Computed values

Q: What does r²SCAN give for Eu$_{2}$CuS$_{3}$ (Pnma, no. 62)?
A: The magnetisation is 1.20 T and the spin polarisation at Fermi level is 100 %.

Task: estimate the r2SCAN+U+rVV10 result for Fe(H3PO4)2(H2PO4)2 (P-1).
Answer: magnetisation 0.16 T

Q: What does r2SCAN+U give for delafossite EuCuO$_{2}$?
A: The magnetisation is 1.07 T and the spin polarisation at Fermi level is 100 %.

Task: estimate the r²SCAN result for MnNi2Au (I4/mmm).
Answer: magnetisation 1.08 T and spin polarisation at Fermi level -37 %

Task: estimate the r²SCAN result for Cu2O3 (Cmmm).
Answer: magnetisation 0.33 T and spin polarisation at Fermi level -20 %

Q: What does r2SCAN+U give for GdCrF$_{6}$ (R-3, no. 148)?
A: The magnetisation is 0.38 T.

Task: estimate the r²SCAN result for PuCoBC (P4/nmm).
Answer: magnetisation 1.01 T and spin polarisation at Fermi level 68 %

Task: estimate the r2SCAN+rVV10 result for RbKNpBr$_{6}$ (P-31c, no. 163).
Answer: magnetisation 0.097 T

Q: What does r²SCAN give for Ti12AuSn3 (Pmmm)?
A: The magnetisation is 0.13 T and the spin polarisation at Fermi level is 17 %.

Task: estimate the r2SCAN+rVV10 result for LiAgNpBr6 (P-31c).
Answer: magnetisation 0.14 T

Q: What does r²SCAN give for K$_{3}$Pd$_{2}$O$_{4}$ (Cmcm, no. 63)?
A: The magnetisation is 0.073 T and the spin polarisation at Fermi level is -100 %.

Task: estimate the r2SCAN+rVV10 result for MnSeI (Pmmn, no. 59).
Answer: magnetisation 0.56 T and spin polarisation at Fermi level 100 %